* hexagonal close-packed Y, +1% isotropic strain within the (0001) plane: PBEsol cell parameter a 3.634 Å, lattice parameter c 5.565 Å, ρ 4.640 g/cc, average nearest-neighbor distance 3.485 Å, minimum first-shell distance around Y 3.485 Å, d_max from Y to its first coordination shell 3.634 Å [measured: unstrained Y (α, hcp, P63/mmc): a = 3.647, c = 5.731 Å, density 4.469 g/cm³]